DFT results

formula	space group	case	functional	remark	result
Rb3Ag2F6	No. 139	-	DFT (r2SCAN)	-	Bader partial charge averaged over Rb sites 0.90 e; Bader partial charge averaged over Ag sites 0.97 e; Bader partial charge averaged over F sites -0.77 e
Cs3LiTi7O16	P1	Al on Ti's site, site 1a at 0.2 0.1 0.62	hybrid DFT (HSE06)	further charges may be stable	(+/-) charge transition level above the VBM 0.92 eV; (+/-) charge transition level below the CBM 3.64 eV
LuScO3	P21/m	-	PET-OMat-S (machine-learned potential)	without LO-TO splitting	maximum zone-center phonon frequency (no LO-TO splitting) 587 1/cm
rutile-type ZrO2	P42/mnm	+3% biaxial strain in the (001) plane, other dimensions held	DFT (r2SCAN)	-	avg. NN distance rNN 2.129 angstrom; minimum distance from O to its nearest neighbors 2.129 angstrom; longest center-to-vertex distance in the O coordination polyhedron 2.177 angstrom
CaIn2Ge2	No. 164	-	DFT (r2SCAN)	-	number of 4p electrons per germanium atom in filled states 3.3; germanium 4p band centre (filled states only, Fermi level at zero) -2.78 eV
Al2MoO6	No. 136	at a temperature of 300 K	DFT (r2SCAN)	-	third- to second-order force ratio F3/F2 in percent at classical thermal displacements 13; % of heat-carrying phonon scattering from 4ph processes 5; percentage of κ_lat carried by phonon coherences 7
HfRhPtIn	No. 119	-	DFT (r2SCAN)	-	distance between the nearest hafnium and platinum atoms 2.84 angstrom; distance between the nearest hafnium and rhodium atoms 2.84 angstrom; distance between the nearest rhodium and indium atoms 2.84 angstrom
BaPtZn3	Imma	-	DFT (r2SCAN)	-	ε2 at 3 eV excluding the intraband (Drude) term 10; ε2 at 5 eV excluding the intraband (Drude) term 5.6
Ca2VO4Cl	Pbcm	N on O's site, site 8e at 0.46 0.23 0.62	r2SCAN with HSE06 band edges	-	E_ZPL (electron capture, initial charge 0) 3.05 eV; relaxation energy for electron capture in charge state 0 1.17 eV; mean phonon energy ħω for electron capture at q = 0 70 meV; Huang–Rhys factor (lower bound) for electron capture in the 0 charge state 16.8; classical energy barrier to non-radiative electron capture by the defect in charge state 0 0.76 eV; PL peak position for radiative electron capture by the 0 charge state 1.88 eV
La4Ge2C	Cmce	-	DFT (r2SCAN)	-	ε2 at 0.5 eV excluding the intraband (Drude) term 18; ε2 at 0.75 eV excluding the intraband (Drude) term 18; ε2 at 1 eV excluding the intraband (Drude) term 21; ε2 at 1.25 eV excluding the intraband (Drude) term 19; ε2 at 1.5 eV excluding the intraband (Drude) term 16; ε2 at 2 eV excluding the intraband (Drude) term 14
Cu3Zn	I4/mmm	-	DFT (r2SCAN)	-	CIE 1976 lightness 90; a* (CIELAB colour) 3; b* 23; chroma (C*ab) 23
Sr2PtCu3Sn4	P-4m2	-	DFT (r2SCAN)	-	total DOS at the Fermi energy calculated with SOC 0.40 per eV per atom
AgNiSbS3	No. 19	v_S, Wyck. 4a, frac. coords. 0.16 0.12 0.91, most defect-favoring growth limit	r2SCAN with HSE06 band edges	further charges may be stable	formation energy ΔEf with the Fermi level at the center of the bandgap 1.17 eV
CeV3(BO3)4	No. 155	-	r2SCAN+U shifted to the HSE06 gap	-	ordinary refractive index at 589 nm 1.92; refractive index n in the crystallographic c direction at λ = 589 nm 1.85
Cu7Zn2Ga2	No. 44	-	DFT (r2SCAN)	-	ε2 at 3 eV excluding the intraband (Drude) term 11; ε2 at 5 eV excluding the intraband (Drude) term 6.0
ReTeS	No. 216	-	r2SCAN+SOC	The undoped crystal's own electrons and holes change the coefficient by 10 μV/K or more up to 10¹⁹ per cm³ at 300 K, up to 10¹⁹ at 600 K and up to 10²⁰ at 900 K, and the second set's often at heavier doping and lower temperature too. Those values hang on the gap, and on giving electrons and holes the same relaxation time. r2SCAN usually makes a gap too narrow. HSE06 gives these bands a gap of 0.43 eV	intrinsic electrical conductivity divided by the relaxation time at room temperature 0.20 ×10¹⁸ per Ω m s; intrinsic electrical conductivity divided by the relaxation time at 600 K 1.8 ×10¹⁸ per Ω m s; intrinsic electrical conductivity divided by the relaxation time at 900 K 5.1 ×10¹⁸ per Ω m s